We ran r²SCAN on Al₅Mg₇La in Imm2 and found that its energy above the convex hull is 26 meV per atom, its atomisation energy per atom is 2.73 eV atom⁻¹, its electronic density of states at the Fermi level N(EF) is 0.40 per eV per atom, its bare Sommerfeld coefficient is 12.2 mJ/(mol K²) and its ρ is 2.71 g/cm^3.
We ran r²SCAN on Cu₃Pd₃Sc₂ in Pmmm and found that its energy above the convex hull is 90 meV per atom, its atomisation energy per atom is 4.52 eV atom⁻¹, its electronic density of states at the Fermi level N(EF) is 0.56 per eV per atom, its bare Sommerfeld coefficient is 10.56 mJ/(mol K²) and its ρ is 8.39 g/cm^3.
We ran r²SCAN on Ga₂AgRh₄Mn in P4/mmm and found that its energy above the convex hull is 104 meV per atom, its atomisation energy per atom is 4.63 eV atom⁻¹, its electronic density of states at the Fermi level N(EF) is 0.56 per eV per atom, its bare Sommerfeld coefficient is 10.56 mJ/(mol K²) and its ρ is 10.53 g/cm^3.
We ran r²SCAN on Zn₄CuRhLa₂ in Amm2 and found that its energy above the convex hull is 16 meV per atom, its atomisation energy per atom is 3.35 eV atom⁻¹, its electronic density of states at the Fermi level N(EF) is 0.44 per eV per atom, its bare Sommerfeld coefficient is 8.24 mJ/(mol K²) and its ρ is 7.59 g/cm^3.
We ran r²SCAN on ZrMn6Ge6 in P6/mmm and found that its energy above the convex hull is 4 meV per atom, its atomisation energy per atom is 4.00 eV atom⁻¹, its electronic density of states at the Fermi level N(EF) is 0.27 per eV per atom, its bare Sommerfeld coefficient is 8.3 mJ/(mol K²) and its ρ is 7.74 g/cm^3.
We ran r²SCAN+U+rVV10 on PuCu₅Br₁₂ in C2/m and found that its energy above the convex hull is 30 meV per atom, its electronic density of states at the Fermi level N(EF) is 0.28 per eV per atom, its bare Sommerfeld coefficient is 11.9 mJ/(mol K²), its ρ is 5.46 g/cm^3 and its energy of formation including the spin-orbit interaction is -0.767 eV atom⁻¹.
We ran r²SCAN+rVV10 on ZnNiCa₂ in R3m and found that its energy above the convex hull is 15 meV per atom, its atomisation energy per atom is 2.92 eV atom⁻¹, its electronic density of states at the Fermi level N(EF) is 0.59 per eV per atom, its bare Sommerfeld coefficient is 5.56 mJ/(mol K²) and its ρ is 3.22 g/cm^3.
When Fr2GdF6 in P-62m is calculated with r²SCAN, the energy above the convex hull is 62 meV per atom, the electronic density of states at the Fermi level N(EF) is 1.04 per eV per atom, the bare Sommerfeld coefficient is 22.05 mJ/(mol K²) and the ρ is 6.73 g/cm^3.
We ran r²SCAN on Ac₂Cs₅F₁₂ in C2/m and found that its energy above the convex hull is 76 meV per atom, its atomisation energy per atom is 4.50 eV atom⁻¹, its electronic density of states at the Fermi level N(EF) is 0.64 per eV per atom, its bare Sommerfeld coefficient is 28.7 mJ/(mol K²), its ρ is 4.76 g/cm^3 and its energy of formation including the spin-orbit interaction is -3.396 eV atom⁻¹.
When Y6NiTe5 in C2/m is calculated with r²SCAN+rVV10, the energy above the convex hull is 0.0 meV per atom, the atomisation energy per atom is 5.05 eV atom⁻¹, the electronic density of states at the Fermi level N(EF) is 0.27 per eV per atom, the bare Sommerfeld coefficient is 7.7 mJ/(mol K²), the ρ is 5.96 g/cm^3 and the energy of formation including the spin-orbit interaction is -1.415 eV atom⁻¹.
When Zn₁₁HfMg in C2/m is calculated with r²SCAN, the energy above the convex hull is 68 meV per atom, the atomisation energy per atom is 1.94 eV atom⁻¹, the electronic density of states at the Fermi level N(EF) is 0.22 per eV per atom, the bare Sommerfeld coefficient is 6.9 mJ/(mol K²), the ρ is 7.87 g/cm^3 and the energy of formation including the spin-orbit interaction is -0.075 eV atom⁻¹.
When La2MnRh3Sn4 in P-4m2 is calculated with r²SCAN, the energy above the convex hull is 55 meV per atom, the atomisation energy per atom is 4.77 eV atom⁻¹, the electronic density of states at the Fermi level N(EF) is 0.59 per eV per atom, the bare Sommerfeld coefficient is 14.0 mJ/(mol K²), the ρ is 8.31 g/cm^3 and the energy of formation including the spin-orbit interaction is -0.719 eV atom⁻¹.
When ZnIr₅V₄ in P4/mmm is calculated with r²SCAN, the energy above the convex hull is 30 meV per atom, the atomisation energy per atom is 6.10 eV atom⁻¹, the electronic density of states at the Fermi level N(EF) is 0.64 per eV per atom, the bare Sommerfeld coefficient is 15.2 mJ/(mol K²), the ρ is 14.86 g/cm^3 and the energy of formation including the spin-orbit interaction is -0.522 eV atom⁻¹.
When Bi₂CoSc₅ in Pbam is calculated with r²SCAN, the energy above the convex hull is 30 meV per atom, the atomisation energy per atom is 4.22 eV atom⁻¹, the electronic density of states at the Fermi level N(EF) is 0.43 per eV per atom, the bare Sommerfeld coefficient is 8.08 mJ/(mol K²), the ρ is 6.35 g/cm^3 and the energy of formation including the spin-orbit interaction is -0.518 eV atom⁻¹.
We ran r²SCAN on Ag₃Pd₂ in P4/mmm and found that its energy above the convex hull is 39 meV per atom, its atomisation energy per atom is 3.40 eV atom⁻¹, its electronic density of states at the Fermi level N(EF) is 0.22 per eV per atom, its bare Sommerfeld coefficient is 2.60 mJ/(mol K²) and its ρ is 10.89 g/cm^3.
When Ru₃Zr₃SiP₂ in P6̄2m is calculated with r²SCAN, the energy above the convex hull is 0.0 meV per atom, the atomisation energy per atom is 6.45 eV atom⁻¹, the electronic density of states at the Fermi level N(EF) is 0.47 per eV per atom, the bare Sommerfeld coefficient is 10.08 mJ/(mol K²) and the ρ is 7.99 g/cm^3.
When BiGaIn₄ in Immm is calculated with r²SCAN, the energy above the convex hull is 99 meV per atom, the atomisation energy per atom is 2.38 eV atom⁻¹, the electronic density of states at the Fermi level N(EF) is 0.42 per eV per atom, the bare Sommerfeld coefficient is 5.94 mJ/(mol K²), the ρ is 7.46 g/cm^3 and the energy of formation including the spin-orbit interaction is 0.072 eV atom⁻¹.
When YAg3F7 in Cm is calculated with r²SCAN, the energy above the convex hull is 70 meV per atom, the atomisation energy per atom is 4.07 eV atom⁻¹, the electronic density of states at the Fermi level N(EF) is 0.46 per eV per atom, the bare Sommerfeld coefficient is 11.9 mJ/(mol K²) and the ρ is 5.45 g/cm^3.
We ran r²SCAN on RuTaSrAs₂ in I4̄m2 and found that its energy above the convex hull is 103 meV per atom, its atomisation energy per atom is 5.08 eV atom⁻¹, its electronic density of states at the Fermi level N(EF) is 0.52 per eV per atom, its bare Sommerfeld coefficient is 6.15 mJ/(mol K²), its ρ is 8.17 g/cm^3 and its energy of formation including the spin-orbit interaction is -0.729 eV atom⁻¹.
When Y2ZnGa3 in P3m1 is calculated with r²SCAN, the energy above the convex hull is 35 meV per atom, the atomisation energy per atom is 3.73 eV atom⁻¹, the electronic density of states at the Fermi level N(EF) is 0.47 per eV per atom, the bare Sommerfeld coefficient is 6.66 mJ/(mol K²) and the ρ is 6.21 g/cm^3.
When ZnNi₂Ti₂ in P4/mbm is calculated with r²SCAN, the energy above the convex hull is 5 meV per atom, the atomisation energy per atom is 4.41 eV atom⁻¹, the electronic density of states at the Fermi level N(EF) is 0.61 per eV per atom, the bare Sommerfeld coefficient is 7.20 mJ/(mol K²) and the ρ is 6.81 g/cm^3.
When La₂GeBi in Cmcm is calculated with r²SCAN+rVV10, the energy above the convex hull is 99 meV per atom, the atomisation energy per atom is 4.80 eV atom⁻¹, the electronic density of states at the Fermi level N(EF) is 0.54 per eV per atom, the bare Sommerfeld coefficient is 5.12 mJ/(mol K²), the ρ is 7.30 g/cm^3 and the energy of formation including the spin-orbit interaction is -1.034 eV atom⁻¹.
We ran r²SCAN on Al₂Au₅Ca in Immm and found that its energy above the convex hull is 86 meV per atom, its atomisation energy per atom is 3.79 eV atom⁻¹, its electronic density of states at the Fermi level N(EF) is 0.31 per eV per atom, its bare Sommerfeld coefficient is 5.84 mJ/(mol K²), its ρ is 11.4 g/cm^3 and its energy of formation including the spin-orbit interaction is -0.498 eV atom⁻¹.
We ran r²SCAN on Ga₃IrNb₂ in P6₃/mmc and found that its energy above the convex hull is 0.0 meV per atom, its atomisation energy per atom is 5.26 eV atom⁻¹, its electronic density of states at the Fermi level N(EF) is 0.40 per eV per atom, its bare Sommerfeld coefficient is 5.64 mJ/(mol K²), its ρ is 10.61 g/cm^3 and its energy of formation including the spin-orbit interaction is -0.510 eV atom⁻¹.